Calculations on melt-quenched amorphous Al<sub>0.65</sub>Na<sub>0.35</sub>O<sub>1.15</sub> with r2SCAN+rVV10 (remark: a learned potential made the glass) yield a glass-limit thermal conductivity at 300 K from Cahill's formula of 1.2 W/(m K), a Cahill-Pohl lower limit to the thermal conductivity at high T of 1.4 W/(m K), a v<sub>L</sub> of 6.37 km/s and a shear wave velocity of 3.60 km/s.
With r2SCAN+rVV10, we obtain for melt-quenched amorphous Si–N–O (36.4 at.% Si, 18.2 at.% N and 45.5 at.% O) (remark: a learned potential made the glass; the cells have voids) a glass-limit thermal conductivity at 300 K from Cahill's formula of 1.2 W/(m K), a Cahill-Pohl lower limit to the thermal conductivity at high T of 1.5 W/(m K), a v<sub>L</sub> of 7.01 km/s and a shear wave velocity of 4.11 km/s.
With r2SCAN+rVV10, we obtain for melt-quenched amorphous Ga<sub>0.2</sub>Se<sub>0.36</sub>S<sub>0.44</sub> (remark: a learned potential made the glass; its conductivities tend to be high) a glass-limit thermal conductivity at 300 K from Cahill's formula of 0.34 W/(m K), a Cahill-Pohl lower limit to the thermal conductivity at high T of 0.35 W/(m K), a v<sub>L</sub> of 2.64 km/s and a shear wave velocity of 1.45 km/s.
With r2SCAN+rVV10, we obtain for melt-quenched amorphous Ge<sub>0.38</sub>Sb<sub>0.26</sub>Se<sub>0.36</sub> (remark: a learned potential made the glass; its conductivities tend to be high) a glass-limit thermal conductivity at 300 K from Cahill's formula of 0.35 W/(m K), a Cahill-Pohl lower limit to the thermal conductivity at high T of 0.36 W/(m K), a v<sub>L</sub> of 2.82 km/s and a shear wave velocity of 1.57 km/s.
Calculations on melt-quenched amorphous In<sub>0.09</sub>As<sub>0.29</sub>Sb<sub>0.1</sub>Se<sub>0.52</sub> with r2SCAN+rVV10 (remark: a learned potential made the glass; its conductivities tend to be high) yield a glass-limit thermal conductivity at 300 K from Cahill's formula of 0.29 W/(m K), a Cahill-Pohl lower limit to the thermal conductivity at high T of 0.29 W/(m K), a v<sub>L</sub> of 2.36 km/s and a shear wave velocity of 1.27 km/s.
With r2SCAN+rVV10, we obtain for melt-quenched amorphous HfLaZrO<sub>x</sub>N<sub>y</sub> (Hf:La:Zr = 53:38:9, O:N = 64:36) (remark: a learned potential made the glass) a glass-limit thermal conductivity at 300 K from Cahill's formula of 0.78 W/(m K), a Cahill-Pohl lower limit to the thermal conductivity at high T of 0.85 W/(m K), a v<sub>L</sub> of 4.53 km/s and a shear wave velocity of 2.35 km/s.
With r2SCAN+rVV10, we obtain for melt-quenched amorphous Ge<sub>0.18</sub>Sb<sub>0.17</sub>Se<sub>0.65</sub> (remark: a learned potential made the glass; its conductivities tend to be high) a glass-limit thermal conductivity at 300 K from Cahill's formula of 0.26 W/(m K), a Cahill-Pohl lower limit to the thermal conductivity at high T of 0.26 W/(m K), a v<sub>L</sub> of 2.22 km/s and a shear wave velocity of 1.17 km/s.
Calculations on melt-quenched amorphous AlSiO<sub>x</sub>N<sub>y</sub> (Al:Si = 60:40, O:N = 92:8) with r2SCAN+rVV10 (remark: a learned potential made the glass) yield a glass-limit thermal conductivity at 300 K from Cahill's formula of 1.3 W/(m K), a Cahill-Pohl lower limit to the thermal conductivity at high T of 1.7 W/(m K), a v<sub>L</sub> of 7.24 km/s and a shear wave velocity of 4.13 km/s.
Calculations on melt-quenched amorphous Al<sub>0.41</sub>La<sub>0.3</sub>Y<sub>0.21</sub>Hf<sub>0.08</sub>O<sub>1.54</sub> with r2SCAN+rVV10 (remark: a learned potential made the glass) yield a glass-limit thermal conductivity at 300 K from Cahill's formula of 0.94 W/(m K), a Cahill-Pohl lower limit to the thermal conductivity at high T of 1.1 W/(m K), a v<sub>L</sub> of 5.32 km/s and a shear wave velocity of 2.79 km/s.